DFT results

## Nb4Cr2C3P3 in #15
DFT (r2SCAN) results
nearest neighbours (Cr–C): 2.15 Å
nearest neighbours (Nb–C): 2.18 Å
nearest neighbours (Cr–P): 2.42 Å

## NaAg2F3 in #59
DFT (r2SCAN) results
nearest neighbours (Na–F): 2.26 Å
nearest neighbours (Ag–F): 2.36 Å

## C9H17NO4 in #4
r2SCAN+rVV10 results
nearest neighbours (H–O): 0.98 Å
nearest neighbours (C–H): 1.09 Å
nearest neighbours (C–N): 1.46 Å

## CuMn2(PO4)3 in #2
r2SCAN+U results
nearest neighbours (P–O): 1.49 Å
nearest neighbours (Mn–O): 1.83 Å
nearest neighbours (Cu–O): 1.92 Å

## YFeNi4 in #65
DFT (r2SCAN) results
nearest neighbours (Fe–Ni): 2.40 Å
nearest neighbours (Y–Ni): 2.78 Å

## BiNi2SnO6 in #146
r2SCAN+U results
nearest neighbours (Ni–O): 2.03 Å
nearest neighbours (Sn–O): 2.05 Å
nearest neighbours (Bi–O): 2.20 Å

## ScHfZr6 in Amm2
DFT (r2SCAN) results
nearest neighbours (Hf–Zr): 3.16 Å
nearest neighbours (Zr–Zr): 3.17 Å
nearest neighbours (Sc–Zr): 3.18 Å

## usovite-type Ba2CaCuFe2F14
r2SCAN+U results
nearest neighbours (Cu–F): 1.87 Å
nearest neighbours (Fe–F): 1.91 Å
nearest neighbours (Ca–F): 2.26 Å
nearest neighbours (Ba–F): 2.66 Å